[DFT (PBEsol)] K4LiCuAsSb (Cm): average distance from Cu to its 3 nearest neighbors = 2.532 Å, average distance from Li to its 3 nearest neighbors = 2.645 Å